Simulation summary

Within r²SCAN with HSE06 band edges, a zirconium vacancy (V_Zr) in ZrAuIn (No. 216) (growth conditions giving the lowest defect formation energy) is found to have a defect formation energy at the valence band maximum (q = 0) of 3.71 eV, a defect formation energy at the valence band maximum (q = -1) of 3.89 eV, a defect formation energy at the valence band maximum (q = -3) of 4.62 eV and a defect formation energy at the valence band maximum (q = -4) of 5.39 eV.
A tin-on-indium substitution (Sn_In) in In2Se2S (No. 109) (growth conditions giving the lowest defect formation energy) was studied in r²SCAN+rVV10 with HSE06 band edges, where its defect formation energy at the valence band maximum (q = +1) equals -0.73 eV and its defect formation energy at the valence band maximum (q = -1) equals 2.07 eV.